DFT results

compound & space group & system & functional & DMFT-calculated electronic gap of the paramagnet [eV] & long-time local moment from DMFT [Bohr magnetons] & DMFT instantaneous local magnetic moment [Bohr magnetons] \\
\hline
La$_{2}$MnO$_{2}$P$_{2}$Ru & P$\bar{4}$m2 & double counting: fixed, bands: r2scan, kelvin: 600 & r2SCAN+DMFT at 600 K with a fixed double counting, paramagnetic & 0.0 & 1.80 & 2.54 \\